DFT results

* C2H6CoO6 in P21/c, monoclinic: r²SCAN+U+rVV10 net magnetic moment 0.00 μB per atom
* Ba2Cu(AsO4)2 in P-1, triclinic: r²SCAN net magnetic moment 0.00 μB per atom
* LiCuP4O12 in Cc: r²SCAN net magnetic moment 0.00 μB per atom
* CaEuPdPtGe6 in Amm2, orthorhombic: HSE06 net magnetic moment 0.69 μB per atom
* rocksalt TaN: r²SCAN+rVV10 net magnetic moment 0.00 μB per atom
* NiAu5 in C2/m, monoclinic: r²SCAN net magnetic moment 0.00 μB per atom
* MgV5O10 in P1, triclinic: r²SCAN+U net magnetic moment 0.44 μB per atom
* Zr2TiO6 in P42/mnm, tetragonal: r²SCAN net magnetic moment 0.00 μB per atom